First-principles data

formula	space group	system	method	result	experiment
ordered Cd₀.₅Mg₀.₅S₀.₅Se₀.₅	R3m, rhombohedral	ε_biax = +0.75% in the (0001) plane	r2SCAN	perpendicular strain ε⊥ along the (0001) normal -0.615 %	-
wurtz-kesterite Li₂ZnSnSe₄	-	interstitial hydrogen (Hᵢ)	HSE06	(-1/+1) charge transition level above the VBM 1.77 eV; (-1/+1) charge transition level below the CBM 0.80 eV	-
Au2AgSb	P4/mmm	-	PBEsol	lowest zone-center optical phonon frequency (negative if imaginary) 58.94 cm⁻¹	-
cadmium diarsenide (CdAs₂)	Pna2₁, orthorhombic	-	HSE06	calculated Eg 1.60 eV	CdAs2 (tetragonal, I4122): band gap 1.0 eV